Simulation summary

Compound, Space group, Case, Method, Result
CdIn2Se4, "I-42m, No. 121", 300 K, r2SCAN+rVV10, κ_L along a in a single 100 nm grain 3.1 W/(m K); lattice thermal conductivity along the b axis within a single 100 nm grain 3.1 W/(m K); phonon thermal conductivity in the c direction inside one 100 nm grain 1.8 W/(m K)
PbSe, "Cm, No. 8", 300 K, r2SCAN+rVV10, κ_L along a in a single 100 nm grain 0.52 W/(m K); lattice thermal conductivity along the b axis within a single 100 nm grain 0.81 W/(m K); phonon thermal conductivity in the c direction inside one 100 nm grain 0.62 W/(m K)
BiCdS2Cl, "Pnma, No. 62", 300 K, r²SCAN, κ_L along a in a single 100 nm grain 0.74 W/(m K); lattice thermal conductivity along the b axis within a single 100 nm grain 1.4 W/(m K); phonon thermal conductivity in the c direction inside one 100 nm grain 0.65 W/(m K)
Al2CS, "P-4m2, No. 115", 600 K, r²SCAN, κ_L along a in a single 100 nm grain 27 W/(m K); lattice thermal conductivity along the b axis within a single 100 nm grain 27 W/(m K); phonon thermal conductivity in the c direction inside one 100 nm grain 17 W/(m K)
ZnGaAlSe4, "I-4, No. 82", 600 K, r²SCAN, κ_L along a in a single 100 nm grain 2.9 W/(m K); lattice thermal conductivity along the b axis within a single 100 nm grain 2.9 W/(m K); phonon thermal conductivity in the c direction inside one 100 nm grain 2.3 W/(m K)
Mg2Rh3O8, C2/m, at 300 K, r²SCAN, κ_L along a in a single 100 nm grain 3.6 W/(m K); lattice thermal conductivity along the b axis within a single 100 nm grain 8.5 W/(m K); phonon thermal conductivity in the c direction inside one 100 nm grain 9.1 W/(m K)
Ca5Al2Sb6, "Pbam, No. 55", 300 K, r2SCAN+rVV10, κ_L along a in a single 100 nm grain 1.1 W/(m K); lattice thermal conductivity along the b axis within a single 100 nm grain 1.1 W/(m K); phonon thermal conductivity in the c direction inside one 100 nm grain 2.1 W/(m K)
RbZn(HSeO3)2Br, "P2/c, No. 13", 300 K, r²SCAN, κ_L along a in a single 100 nm grain 1.2 W/(m K); phonon thermal conductivity in the c direction inside one 100 nm grain 1.3 W/(m K)
LaOI, "P4/nmm, No. 129", 300 K, r2SCAN+rVV10, κ_L along a in a single 100 nm grain 5.9 W/(m K); lattice thermal conductivity along the b axis within a single 100 nm grain 5.9 W/(m K); phonon thermal conductivity in the c direction inside one 100 nm grain 0.85 W/(m K)
NiCo(TeO3)2, "C2, No. 5", 600 K, r2SCAN+U, κ_L along a in a single 100 nm grain 1.6 W/(m K); lattice thermal conductivity along the b axis within a single 100 nm grain 0.83 W/(m K); phonon thermal conductivity in the c direction inside one 100 nm grain 1.2 W/(m K)
Al2TeSe4, "I4/m, No. 87", 600 K, r2SCAN+rVV10, κ_L along a in a single 100 nm grain 1.5 W/(m K); lattice thermal conductivity along the b axis within a single 100 nm grain 1.5 W/(m K); phonon thermal conductivity in the c direction inside one 100 nm grain 2.2 W/(m K)
BaPt4As6, "C2/c, No. 15", 600 K, r²SCAN, κ_L along a in a single 100 nm grain 2.9 W/(m K); lattice thermal conductivity along the b axis within a single 100 nm grain 3.0 W/(m K); phonon thermal conductivity in the c direction inside one 100 nm grain 2.4 W/(m K)